MACE-MPA-0 (machine-learned potential) gives Ca3Sb2P (space group P-62m) (remark: without LO-TO splitting) a highest zone-center phonon frequency of 213 cm⁻¹.
r²SCAN+rVV10 predicts that C24H22CuN4O4 (space group P-1) has an electron density of states mass of 15 m_e, an effective density of conduction states at 300 K of 1.5e+21 per cm³, a distance to the next conduction band of its spin of 1.22 eV, a distance to the conduction bottom of the other spin of 1.19 eV, a hole mass of 4.0 m_e and a hole density of states mass of 2.9 m_e.
DFT-r2SCAN gives a (10-17)-oriented β-molybdenum diboride surface (space group R-3m) a surface energy of 2.89 J/m².
DFT-r2SCAN predicts that Zr5Sb3S (space group P63/mcm) has a colour CIELAB (L*) of 77, a colour CIELAB (a*) of 3, a colour CIELAB (b*) of 9 and a colour CIELAB (C*) of 10.
DFT-r2SCAN predicts that PbNiIrCd (space group F-43m) (remark: without LO-TO splitting) has a highest zone-center phonon frequency of 151 cm⁻¹.
DFT-r2SCAN predicts that a neutral Ta vacancy in Ba2LuTaO6 (space group Fm-3m) (Ta-rich) has a unrelaxed formation energy of 19.87 eV and a change of net moment of 1 μB.
DFT-PBEsol predicts that AuAgBeGeO4 (space group I-4) has a formation energy of -1.17 eV per atom.
r²SCAN+DMFT at 600 K, paramagnetic gives MnFe4N5 (space group I-4m2) a paramagnet's gap by DMFT of 0.0 eV.
HSE06 + spin-orbit coupling gives valence-band holes in VBa2O2F5 (space group P-1) (remark: The holes are so heavy that they may hop rather than move in bands, which the calculation assumes) a Seebeck coefficient at 300 K (doping 1e+18 per cm³) of 747 μV/K, a Seebeck coefficient at 300 K (doping 1e+19 per cm³) of 549 μV/K, a Seebeck coefficient at 300 K (doping 1e+20 per cm³) of 349 μV/K and a Seebeck coefficient at 300 K (doping 1e+21 per cm³) of 142 μV/K.
r²SCAN+rVV10 and r²SCAN gives Cu3TaTe4 (space group P-43m) (remark: signs depend on the cell's orientation) a piezoelectric stress coefficient (e14) of -0.09 C/m².
DFT-HSE06 predicts that Pd2RuW2Si4 (space group P3m1) has a volume of 16.2 Å³ per atom.
DFT-r2SCAN gives Ni6La12Ge (space group Im-3) a permittivity at 633 nm (ε1) of -4.3 and a permittivity at 633 nm (ε2) of 17.
DFT-r2SCAN gives In4Ti5 (space group I4/mmm) (remark: With all its spins parallel, the crystal lies 4.6 meV per spin above this order in r2SCAN, which is far less than in the model. So its spins don't follow the model, and none of these values can be relied on) a Curie Weiss temperature of -320 K.
DFT-HSE06 predicts that ZnMg2O3 (space group Immm) (+2.4% shear strain between [010] and [100]) has a calculated smallest direct gap of 5.269 eV.
r²SCAN+rVV10 predicts that a (010)-oriented MnK2P2S6 surface (space group P21/c) (outermost layer K, subsurface S) has a surface energy of 0.25 J/m².
DFT-r2SCAN predicts that Bi2S2Te (space group I4/mmm) has a lowest optical phonon at the zone centre (negative if imaginary) of -64.14 cm⁻¹.